First-principles data

- orthorhombic PdCuAl3 (Cmc21): r²SCAN mean Bader basin volume (Pd) 25.9 Å³, mean Bader basin volume (Cu) 17.9 Å³, mean Bader basin volume (Al) 9.1 Å³
- melt-quenched amorphous Zn0.71Sn0.29O1.29: r2SCAN+rVV10 (remark: a learned potential made the glass; this method failed its lab check; its conductivities tend to be low) Allen-Feldman thermal conductivity at 300 K 0.815 W/(m K), thermal diffusivity at 300 K 0.301 mm²/s
- MgIn2Se4 (R-3m): r2SCAN+rVV10 vibrational free energy (50 K) 26 meV/atom, vibrational free energy (100 K) 21 meV/atom, vibrational free energy (200 K) -2 meV/atom, vibrational free energy (298 K) -37 meV/atom, vibrational free energy (600 K) -185 meV/atom, vibrational free energy (1000 K) -442 meV/atom
- Ag2HgSnTeSe3 (Cm): r2SCAN+rVV10 elastic constant (C11) 65.5 GPa, elastic constant (C12) 24.0 GPa, elastic constant (C13) 37.1 GPa, elastic constant (C22) 55.1 GPa, elastic constant (C23) 33.3 GPa, elastic constant (C33) 49.5 GPa
- B19 MoPt: r²SCAN resistivity rise at 300 K 0.37 % per K, resistivity at 77 K 2.3 μΩ cm, resistivity of 8nm wire along best of three axes at 300 K 18 μΩ cm, current weighted mean free path at 300 K 6.6 nm, Drude lifetime at 300 K 10 fs, electronic thermal conductivity by Wiedemann Franz at 300 K 41 W/(m K)
- monoclinic Ca3Mg2In4 (C2/m): r²SCAN colour CIELAB (L*) 83, colour CIELAB (a*) 2, colour CIELAB (b*) 3, colour CIELAB (C*) 3
- tetragonal Hf2Pt2GaSb (I-42d): r²SCAN electron Frohlich coupling 0.295, electron polaron binding 6.7 meV, electron polaron mass 0.85 m_e, hole Frohlich coupling 0.313, hole polaron binding 7.1 meV
- monoclinic RbTmSiSe4 (P21/m): r2SCAN+rVV10 hole mass (along b) 0.34 m_e, hole mass (along a) 5.0 m_e, hole mass (normal to the ab plane) 5.9 m_e
- LaCo2Si2 (P4/nmm): r²SCAN states at the Fermi level per eV per atom of its element (La 5d) 0.64, states at the Fermi level per eV per atom of its element (La 4f) 0.091, states at the Fermi level per eV per atom of its element (Co 3d) 0.86, states at the Fermi level per eV per atom of its element (Si 3p) 0.34
- InAsS (P21/m), electrons: HSE06 + spin-orbit coupling Seebeck coefficient at 300 K (doping 1e+20 per cm³) -57 μV/K, Seebeck coefficient at 300 K (doping 1e+21 per cm³) -46 μV/K
- MnB4O7 (Pmn21), double counting: following, bands: pbesol, kelvin: 600: PBEsol+DMFT at 600 K magnetic ions' share of the states at the poorer edge of the gap by DMFT, taken as 0 if there is no gap or a wide band sets it 14 %
- hexagonal Ti6PtSb2 (P-62m): r²SCAN states at the Fermi level per eV per atom of its element (Ti 3d) 1.03, states at the Fermi level per eV per atom of its element (Pt 5d) 0.17, states at the Fermi level per eV per atom of its element (Sb 5s) 0.004, states at the Fermi level per eV per atom of its element (Sb 5p) 0.044
- monoclinic Ge2MoO6 (C2/c): r2SCAN+U and HSE06 static dielectric constant 10.8
- monoclinic niobium oxide diiodide (C2), at 600 K: r2SCAN+rVV10 lattice thermal conductivity 4.8 W/(m K), isotopically pure lattice thermal conductivity 4.8 W/(m K), lattice thermal conductivity in 100 nm grains 4.0 W/(m K), lattice thermal diffusivity 3.3 mm²/s, isochoric heat capacity 1.48 MJ/(m³ K), heat capacity weighted anharmonic linewidth percent of frequency 3.6
- Y2CoMoO6 (R-3): PET-OMat-S (machine-learned potential) (remark: not the ground state; doubtful: it relaxed to a cell whose proportions differ from the given one's by over 8%) volume 12.5 Å³/atom
- rhombohedral Ca2IrAl (R3m): r2SCAN+rVV10 colour CIELAB (L*) 72, colour CIELAB (a*) -5, colour CIELAB (b*) -10, colour CIELAB (C*) 11
- (100)-oriented monoclinic GeSeS surface (P21/c), SeS-terminated, with Ge beneath, from the bulk band edges: HSE06 surface ionization energy 6.53 eV
- monoclinic Gd4U2O11 (C2): r2SCAN+U magnetisation 0.097 T
- monoclinic Bi2InS4F (C2/m), positive charge carriers (holes): HSE06 + spin-orbit coupling highest power factor over relaxation time (300 K) 22 ×10¹⁰ W/(m K² s), highest power factor over relaxation time (600 K) 47 ×10¹⁰ W/(m K² s), highest power factor over relaxation time (900 K) 73 ×10¹⁰ W/(m K² s)
- Ti2PdNiSi4 (Pm), on the lattice of Hf2PdNiSi4: r²SCAN reflectance at 589 nm 52.89 %, refractive index at 589 nm 3.452, extinction coefficient at 589 nm 3.080, refractive index at 193 nm 1.385, extinction coefficient at 193 nm 2.522
- triclinic C15H19NO4 (P-1): HSE06 calculated band gap 4.34 eV
- monoclinic ordered PbZr0.5Ti0.5O3 (Cm): PBEsol calculated widest gap near the Fermi level 2.744 eV, calculated gap between filled and empty levels 2.744 eV
- orthorhombic ordered Mg0.5Zn0.5Se (Pmn21): derived from AMSET without the carriers' screening of phonons (r2SCAN's bands fitted to HSE06's, with spin-orbit coupling), and from the phonons' Boltzmann equation (r2SCAN) peak figure of merit with electrons at 600 K for the lattice scaled from 300 K 0.0337
- hexagonal lanthanum trifluoride (P63cm): r²SCAN strongest infrared line 226 cm-1, strongest infrared line's intensity 300 km/mol, total infrared intensity 1316 km/mol, highest polar longitudinal frequency 453 cm-1
- melt-quenched amorphous O0.6Sc0.4, substitutional C impurity at the O site: HSE06 (remark: this method missed its lab check; a learned potential made the glass) standard deviation over sites of the vertical level above valence band (charge +1 to +2) 0.30 eV, standard deviation over sites of the vertical level above valence band (charge +1 to 0) 0.33 eV, standard deviation over sites of the vertical level above valence band (charge 0 to +1) 0.34 eV, standard deviation over sites of the vertical level above valence band (charge -1 to 0) 0.34 eV, standard deviation over sites of the vertical level above valence band (charge -1 to -2) 0.44 eV, standard deviation over sites of the vertical level above valence band (charge -2 to -1) 0.25 eV
- monoclinic Sb2O2S (P21/m): r2SCAN+rVV10 (remark: has imaginary modes; without LO-TO splitting) highest zone-center phonon frequency 619 cm-1
- antifluorite Na2S (Fm-3m), Ca on Na's site: r2SCAN with HSE06 band edges transition level above valence band (+1/0) 3.42 eV, transition level below conduction band (+1/0) 0.11 eV
- B2 AuZn (Pm-3m): r²SCAN plasma frequency 9.66 eV, rms Fermi velocity 15.7 ×10⁵ m/s, resistivity times mean free path 8.26 ×10⁻¹⁶ Ω m²
- rhombohedral Tl3PaPu3Se8 (R-3m): HSE06 calculated band gap 2.01 eV
- MoSe2/phosphorene van der Waals heterostructure: r2SCAN+rVV10 with HSE06 band edges (remark: this method failed a lab check: barrier for holes) hole barrier from the lower sheet into the upper 0.238 eV
- trigonal Hg3Zn3S2Se4 (P3m1), neutral S-site vacancy (next to 4 Hg), 48-atom cell, from the pure elements: WC (remark: doubtful: it includes the strain energy of another functional's geometry) formation energy 3.13 eV
- triclinic BaOs2F12 (P-1): r2SCAN+rVV10 energy above hull 0.0 meV/atom, cohesive energy 4.53 eV/atom, density 6.03 g/cm³, formation energy with spin-orbit coupling -2.524 eV/atom